Computed values

r2SCAN gives ThZr2Sn (space group Cmcm) a volume of the conventional unit cell of 429.3 Å³, a number of atoms in the cell of 16 and a volume per atom of 26.83 Å³.
PBEsol gives InBAs2 (space group R3m) a volume of the unit cell (hexagonal axes, Z = 3) of 245.0 Å³.
PET-OMat-S (machine-learned potential) gives Al3V3N8 (space group R3) a unit cell volume (hexagonal axes) of 489.0 Å³ and a number of atoms in the cell of 42.
r2SCAN predicts that LaNiB (space group P21/c) has a cell volume V (12 atoms) of 199.6 Å³ and a volume per atom of 16.63 Å³.
r2SCAN+rVV10 gives AgCuSe6 (space group C2/m) a conventional cell volume (Z = 2) of 391.2 Å³ and a volume per atom of 24.45 Å³.
r2SCAN predicts that BeP2 (space group P21/c) has a volume of the unit cell of 390.2 Å³ and a number of atoms in the cell of 24.
r2SCAN+rVV10 predicts that La3Pd7Au2 (space group P4/mmm) has a unit cell volume (Z = 1) of 225.6 Å³.
LDA predicts that ZnIn3PTe4 (space group P1) has a unit cell volume of 273.2 Å³ and a number of atoms in the cell of 9.
Stillinger-Weber (force field) gives CdZnSSe (space group P3m1) a unit cell volume of 95.29 Å³ and a number of formula units Z of 1.
PBEsol predicts that LiNbO3-type ZnGeO3 has a unit-cell volume (hexagonal axes, 30 atoms) of 287.3 Å³.
r2SCAN predicts that LaZn4 (space group I4/mmm) has a volume of the conventional unit cell (Z = 2) of 193.7 Å³.
mBEEF gives NbTiSi (space group I4/mmm) a unit cell volume (12 atoms) of 186.5 Å³ and a volume per atom of 15.54 Å³.
HSE06 predicts that Sn4Ge3PbSi2 (space group R3m) has a cell volume (hexagonal axes, 30 atoms) of 860.8 Å³.
r2SCAN+rVV10 predicts that Li3La2Bi3 (space group R-3m) has a unit cell volume (hexagonal axes) of 654.2 Å³ and a number of atoms in the cell of 24.
r2SCAN gives cubic Laves phase PrPt2 a cell volume (24 atoms) of 471.8 Å³ and a volume per atom of 19.66 Å³.
PET-MAD-S 1.6+D3(BJ) (machine-learned potential) gives Cd2SiGeP3As (space group P1) a unit cell volume of 177.1 Å³ and a number of formula units Z of 1.
r2SCAN predicts that FrK2Yb(PO4)2 (space group P-3m1) has a conventional cell volume (14 atoms) of 221.3 Å³.
PET-OMat-S (machine-learned potential) gives TiCrSb2 (space group P-3m1) a volume of the conventional unit cell of 85.13 Å³ and a number of formula units Z of 1.
PBE gives Na2Pd(SeO4)2 (space group P-1) a volume of the unit cell of 208.1 Å³ and a number of atoms in the cell of 13.
r2SCAN predicts that La2Rh3InAs4 (space group P-4m2) has a cell volume V of 198.7 Å³ and a number of formula units Z of 1.
HSE06 gives YRu2BP (space group Cmcm) a unit cell volume (Z = 4) of 294.7 Å³.
non-SCC DFTB (tight binding) predicts that BN (space group F-43m) has a cell volume V of 50.76 Å³ and a number of formula units Z of 4.
rVV10 gives C12H10Cl2HgN2O4 (space group P-1) a unit-cell volume of 344.2 Å³, a number of atoms in the cell of 31 and a volume per atom of 11.10 Å³.
HSE06 gives SrMg2O3 (space group Immm) a cell volume of 146.5 Å³ and a number of atoms in the cell of 12.
r2SCAN+U gives Ni3NbO6 (space group R-3) a unit cell volume (hexagonal axes) of 1224 Å³ and a number of formula units Z of 12.
r2SCAN predicts that Sc3AgSb2Te2 (space group R3m) has a unit cell volume (hexagonal axes) of 654.5 Å³, a number of atoms in the cell of 24 and a volume per atom of 27.27 Å³.
r2SCAN gives LaPtSb (space group F-43m) a unit cell volume (Z = 4) of 319.9 Å³.
PBE gives Pu3Ru2Pb (space group P4/mmm) a cell volume V of 267.5 Å³ and a number of atoms in the cell of 12.
r2SCAN predicts that Ba3Au4Zn7 (space group C2/m) has a volume of the conventional unit cell of 645.1 Å³ and a number of formula units Z of 2.
r2SCAN+rVV10 gives LuCoRh2B2 (space group Cmmm) a volume of the unit cell (12 atoms) of 142.9 Å³ and a volume per atom of 11.91 Å³.
rVV10 predicts that SnZnSeTe (space group P63mc) has a conventional cell volume (Z = 2) of 249.5 Å³ and a volume per atom of 31.18 Å³.
SevenNet-l3i5 (machine-learned potential) predicts that Rb2NaCrF6 (space group Fm-3m) has a cell volume V of 631.0 Å³ and a number of formula units Z of 4.